Calculated properties

When NiPt3Zn2 (space group P4/mmm) is calculated with r²SCAN, the size of the Zn NMR quadrupolar coupling C_Q is 0.240 MHz and the highest nuclear quadrupole resonance frequency of zinc is 0.072 MHz.
We ran r²SCAN on Eu2MgH6 (space group P-3m1, #164) and found that its size of the Mg NMR quadrupolar coupling C_Q is 5.37 MHz, its highest nuclear quadrupole resonance frequency of magnesium is 1.61 MHz, its EFG tensor eigenvalue V_zz for H is 0.32 ×10²¹ V/m², its EFG asymmetry parameter η at the H site is 0.10, its size of the H NMR quadrupolar coupling C_Q is 0.022 MHz and its highest nuclear quadrupole resonance frequency of hydrogen is 0.017 MHz.
When Fr4CoO4 (space group C2/m) is calculated with r2SCAN+U+rVV10, the size of the O NMR quadrupolar coupling C_Q is 5.21 MHz and the highest nuclear quadrupole resonance frequency of oxygen is 1.45 MHz.
When Ni5Zn2Ge (space group I4/mmm) is calculated with r²SCAN, the size of the Ge NMR quadrupolar coupling C_Q is 1.45 MHz and the highest nuclear quadrupole resonance frequency of germanium is 0.241 MHz.